The (001) surface of Ba8IrPtAu2 (P2/m) (ending in 2 Ba over 2 Ba and IrPt) was studied in r2SCAN meta-GGA, where its work function equals 2.32 eV.
The (001) surface plane of orthorhombic Sc6Rh5Ge (Immm) (20.5 Å slab) was studied in BEEF-vdW, where its work function equals 3.90 eV.
Within r²SCAN+D3(BJ)-ATM, the (10-10) surface of Mg3Y3RhPd2 (P-62m) (19.0 Å film) is found to have a work function of 3.07 eV.
Within r2SCAN meta-GGA, the (110) surface plane of cubic Ca3Ni4In4 (I-43m) (a half-occupied layer of Ca termination above In) is found to have a work function of 2.86 eV.
The (001) surface of Sc2TaNbGe2 (P-4m2) (22.1 Å film) was studied in vdW-DF-C09, where its work function equals 2.25 eV.
Within r2SCAN meta-GGA, the (111) surface plane of Heusler Pd2TiSn (Fm-3m) (a half-occupied layer of Sn termination above Pd) is found to have a work function of 4.77 eV.
The (101) surface plane of tetragonal ThCr2Ge2 (I4/mmm) (a half-occupied layer of Th termination above Cr) was studied in r2SCAN meta-GGA, where its work function equals 3.21 eV.
The (110) surface plane of orthorhombic SrNb8O14 (Pbam) (Nb termination above 2 O) was studied in r2SCAN meta-GGA, where its work function equals 4.37 eV.
The (110) surface plane of tetragonal Hf5Mn4Ga (P4/mmm) (8.9 Å slab) was studied in HISS (remark: doubtful: the cells may differ in a second way, such as a distortion that only some of them made, so their differences needn't come from the stated change), where its work function equals 4.32 eV.
The (100) surface of Mn4RhCo3 (I4/mmm) (8.1 Å film) was studied in r2SCAN meta-GGA, where its work function equals 4.33 eV.
The (130) surface plane of orthorhombic ScMo2C2H (Immm) was studied in DFT (PBEsol), where its work function equals 3.67 eV.
The (101) surface plane of tetragonal WNi6Ga (P4/mmm) (NiGa termination above 2 Ni) was studied in r2SCAN meta-GGA, where its work function equals 4.43 eV.